Calculated properties

When Mn3HgO7 (No. 148) is calculated with r²SCAN+U, the electron density-of-states effective mass is 3.3 mₑ, the CB effective density of states at 300 K is 1.5e+20 cm^-3, the energy distance to the next-lowest conduction band with the same spin orientation is 0.11 eV, the E_CBM(opposite spin) − E_CBM is 0.78 eV, the hole effective mass is 10 mₑ and the density of states effective mass of holes is 11 mₑ.

We ran r²SCAN with spin–orbit coupling on Co2WTi3 (No. 123) and found that its μ₀M_spin is 0.17 T.

We ran r²SCAN on neutral antisite manganese on the nickel sublattice (site 5 of 5) in Ni14MnMo (No. 123) (32-atom cell, from the pure elements) and found that its formation energy is -0.33 eV.

We ran r²SCAN on Zn3BeS4 (R3m) (at 300 K) and found that its a-axis lattice thermal conductivity is 19 W/m·K, its lattice thermal conductivity along the b axis is 19 W/m·K and its c-axis phonon thermal conductivity k_ph is 17 W/m·K.

We ran r²SCAN+rVV10 on zinc oxide (0001)A/Ag2SiS3(10-1) and found that its ideal work of separation (W_sep) is 0.73 J/m², its smallest cross-interface atomic separation is 1.63 Å and its interfacial dipole is -0.57 eV.

We ran r²SCAN+rVV10 on ordered Ga0.5Al0.5Br2 (No. 52) and found that its magnitude of the Al quadrupole coupling constant is 1.93 MHz and its highest pure quadrupole resonance frequency of aluminum is 0.571 MHz.

When ordered Sb2Se2.625S0.375 (No. 2) (gap: HSE06, wavelength: 589, thickness: 500) is calculated with an independent-particle absorption spectrum (r²SCAN+rVV10, shifted to HSE06's gap), the calculated absorption onset offset E_onset − E_g is 0.13 eV, the index of refraction n for 589 nm light is 5.14 and the optical anisotropy Δn (589 nm) is 1.502.

When Au6Ge2Bi (No. 12) is calculated with r²SCAN, the real dielectric function ε_1(633 nm) is -23 and the imaginary relative permittivity (2nk) at 633 nm is 23.

We ran r²SCAN+D3(BJ) on ScSb3Se4Te2 (No. 8) and found that its frequency of the lowest Γ-point optical mode (negative values denote imaginary frequencies) is 43.77 cm^-1.

We ran r²SCAN on Sn2In (No. 12) and found that its DOS near E_F (about ±0.2 eV) is 0.503 states/eV per atom, its mean Fermi speed is 11.38 10⁵ m/s, its isotropically averaged Drude plasma energy is 10.00 eV and its orientationally averaged ρλ figure of merit is 7.168 10⁻¹⁶ Ω m².

We ran r²SCAN+rVV10 on OsPa2 (No. 140) and found that its ρ is 16.60 g/cm^3, its energy above the convex hull of competing phases is 35 meV atom⁻¹, its atomisation energy per atom is 7.71 eV/atom and its electronic density of states at the Fermi level N(E_F) is 1.21 per eV per atom.

When a-Ge16Te63Se21 is calculated with r²SCAN+rVV10 (remark: a learned potential made the glass; this method failed its lab check; its conductivities tend to be low), the k_AF (T = 300 K) is 0.123 W/m·K and the thermal diffusivity coefficient at 300 K is 0.107 mm²/s.